Simulation summary

| crystal | space group | theory | result |
|---|---|---|---|
| Rb2ZnO2 | Ibam | DFT-LDA | volume of the unit cell 355.1 Å³; number of formula units Z 4 |
| ZrCuKS3 | Cmcm | DFT (PBE) | volume of the unit cell (24 atoms) 528.5 Å³ |